Simulation summary

When GeSb4Se8 (F-43m) (temperature: 300, carriers: electrons, doping: 19) is calculated with AMSET in r2SCAN with spin-orbit coupling, the μ$_{e}$ (AMSET, 300 K) is 145 cm²/(V s), the Seebeck coefficient calculated with AMSET at 300 K and an electron concentration of 10¹⁹ cm⁻³ is -227 μV/K and the peak n-type thermoelectric power factor S²σ at 300 K from AMSET is 38.5 μW/(cm K²).